First-principles data

## NZP-type PbZr4(PO4)6
r2SCAN results
average Pb Bader charge: 1.57 e
average Zr Bader charge: 2.82 e
average P Bader charge: 3.91 e
average O Bader charge: -1.51 e

## In2Ga9Al (P4/mmm)
r2SCAN results
average In Bader charge: 0.21 e
average Ga Bader charge: -0.14 e
average Al Bader charge: 0.82 e